Within DFT (r2SCAN), K3Lu(BO3)2 (Pnnm) is found to have a cell volume (24 atoms) of 342.7 Å³.

CsRb3Se12 (P1) was studied in PET-OMat-S (machine-learned potential), where its cell volume equals 583.0 Å³ and its number of formula units Z equals 1.

Within DFT-PBEsol, orthorhombic HfAu4Ga intermetallic (Cmmm) is found to have a cell volume of 207.4 Å³ and a number of formula units Z of 2.

Within r²SCAN0, PrLuTeO6 (I4) is found to have a cell volume of 1236 Å³ and a number of formula units Z of 8.